When orthorhombic BeCaBaSb₂ (#36) (under 1.5 GPa pressure) is calculated with r²SCAN, the min. optical phonon freq. at Γ (imag. as negative) is 55.56 cm⁻¹.

We ran r2SCAN+rVV10 on Sr3Zn2As2S2 (R-3m) and found that its theoretical energy gap is 0.97 eV.

When tetragonal Al₆MoTi (#123) is calculated with r²SCAN, the Mo quadrupolar coupling magnitude is 7.65 MHz and the maximum molybdenum nuclear quadrupole resonance (NQR) frequency is 2.29 MHz.

We ran r²SCAN on LaNiSn2 (Cmcm) and found that its K_0 is 83 GPa.

When orthorhombic RhCeSb (#62) is calculated with r²SCAN, the total magnetic moment per atom is 0.00 Bohr magnetons per atom.

When D022 Al₃Ti is calculated with r²SCAN, the electron–phonon coupling constant λ is 0.17, the share of the total EPC constant due to the three lowest-frequency phonon branches is 26 %, the superconducting transition temperature is 0.00 K, the T_c^aniso is 0.00 K, the phonon-enhanced Sommerfeld coefficient is 4.3 mJ/(K² mol of formula units) and the density of states at the Fermi level for both spins is 0.39 per eV per atom.

We ran r²SCAN on orthorhombic Sn₃Ag₂Ca₂ (#63) and found that its imaginary part of the interband dielectric function at 0.5 eV is 20, its imaginary part of the interband dielectric function at 0.75 eV is 15, its imaginary part of the interband dielectric function at 1 eV is 12, its imaginary part of the interband dielectric function at 1.25 eV is 13, its imaginary part of the interband dielectric function at 1.5 eV is 12 and its imaginary part of the interband dielectric function at 2 eV is 21.

We ran r2SCAN+rVV10 on hexagonal RhLa₆Te₂ (#189) and found that its free-carrier plasma frequency is 2.13 eV, its root-mean-square Fermi velocity is 2.67 ×10⁵ m/s, its ρλ is 30.9 ×10⁻¹⁶ Ω m², its smallest intraband plasma frequency is 1.75 eV, its largest principal plasma frequency is 2.73 eV and its electrical resistivity times electron mean free path (ρ·λ) for transport along the best axis is 20.3 ×10⁻¹⁶ Ω m².